tetragonal SrCdSi in I-4m2, tetragonal, at the lattice parameters of SrAgSi
functional: DFT-HSE06
D(E) averaged from about 0.2 eV below to about 0.2 eV above EF: 0.365 states/eV per atom

tetragonal Sr2TaO4 in I4/mmm, tetragonal, uniaxially strained by -1.5% along [100]
functional: MS2
D(E) averaged from about 0.2 eV below to about 0.2 eV above EF: 0.374 states/eV per atom

ScPdAg in I4mm, (110) surface, 9.7 Å film
functional: r2SCAN+rVV10
remark: doubtful
D(E) averaged from about 0.2 eV below to about 0.2 eV above EF: 0.540 states/eV per atom

tetragonal Pd5CuP in P4/mmm, tetragonal
functional: rSCAN
D(E) averaged from about 0.2 eV below to about 0.2 eV above EF: 0.462 states/eV per atom

L12 VPd3, uniaxially strained by +0.75% along [111]
functional: LAK
remark: not the ground state
D(E) averaged from about 0.2 eV below to about 0.2 eV above EF: 1.219 states/eV per atom
average Fermi velocity: 2.566 10⁵ m/s
electron spin polarization in an energy window around EF: 76.83 %
maximum atom-resolved spin moment: 1.764 Bohr magnetons

tetragonal ordered SrRhGe0.5Si0.5 in P4mm, tetragonal
functional: DFT (LDA)
remark: doubtful: it relaxed to a cell whose proportions differ from the given one's by over 8%
D(E) averaged from about 0.2 eV below to about 0.2 eV above EF: 0.545 states/eV per atom

Ba2ScHfO6 in Fm-3m
functional: DFT-PBEsol
D(E) averaged from about 0.2 eV below to about 0.2 eV above EF: 0.716 states/eV per atom

monoclinic Sn2GePb5 in Pm, monoclinic
functional: DFT-r2SCAN
D(E) averaged from about 0.2 eV below to about 0.2 eV above EF: 0.182 states/eV per atom
GH: 13.89 GPa
VRH Young's modulus: 36.70 GPa
Poisson's ratio from the Hill-averaged bulk and shear moduli: 0.322
polycrystalline longitudinal sound velocity: 2.672 km/s
speed of sound (shear waves, polycrystal): 1.370 km/s

cubic TiRh7 in Fm-3m, cubic
functional: BLYP
D(E) averaged from about 0.2 eV below to about 0.2 eV above EF: 1.039 states/eV per atom

MoPd2Au2 in P-3m1, (10-10) surface, 4.8 Å film
functional: BLYP
D(E) averaged from about 0.2 eV below to about 0.2 eV above EF: 0.550 states/eV per atom

hexagonal ZrNiSi(11-20) surface in P63mc, hexagonal, thickness t = 8.0 Å
functional: v2-sregTM
D(E) averaged from about 0.2 eV below to about 0.2 eV above EF: 0.571 states/eV per atom

hexagonal MoP in P-6m2, hexagonal
functional: DFT-HSE06
D(E) averaged from about 0.2 eV below to about 0.2 eV above EF: 0.275 states/eV per atom
average Fermi velocity: 8.447 10⁵ m/s

rhombohedral BaSrPdGa(11-20) surface in R3m, rhombohedral, thickness t = 4.4 Å
functional: MVS
D(E) averaged from about 0.2 eV below to about 0.2 eV above EF: 0.814 states/eV per atom

rhombohedral TiZn6 in R-3m, rhombohedral
functional: DFT-r2SCAN
D(E) averaged from about 0.2 eV below to about 0.2 eV above EF: 0.437 states/eV per atom

hexagonal Ni3Sn in P63/mmc, hexagonal
functional: DFT-HSE06
D(E) averaged from about 0.2 eV below to about 0.2 eV above EF: 0.339 states/eV per atom

Hf2Zr2NbN5 in R-3m
functional: rev-vdW-DF2
remark: doubtful
D(E) averaged from about 0.2 eV below to about 0.2 eV above EF: 0.370 states/eV per atom